compound & symmetry & functional & result \\
\hline
orthorhombic La$_2$NiCuCd$_4$ & #38 & r2SCAN meta-GGA & energy above hull 2 meV/atom; cohesive energy 2.93 eV/atom; states at Fermi level 0.35 per eV per atom; unenhanced Sommerfeld coefficient 6.64 mJ/(mol K²); density 8.01 g/cm³ \\
orthorhombic Y$_4$AgSe$_3$ & #65 & r2SCAN meta-GGA & energy above hull 31 meV/atom; cohesive energy 4.93 eV/atom; states at Fermi level 0.64 per eV per atom; unenhanced Sommerfeld coefficient 12.08 mJ/(mol K²); density 5.91 g/cm³ \\
V23C6 & Fm-3m & r2SCAN meta-GGA & energy above hull 17 meV/atom; cohesive energy 5.62 eV/atom; states at Fermi level 0.81 per eV per atom; unenhanced Sommerfeld coefficient 55.4 mJ/(mol K²); density 6.28 g/cm³ \\
HfAu4 & Pnma & r2SCAN meta-GGA & energy above hull 0.0 meV/atom; cohesive energy 4.44 eV/atom; states at Fermi level 0.31 per eV per atom; unenhanced Sommerfeld coefficient 3.70 mJ/(mol K²); density 17.99 g/cm³; formation energy with spin-orbit coupling -0.455 eV/atom \\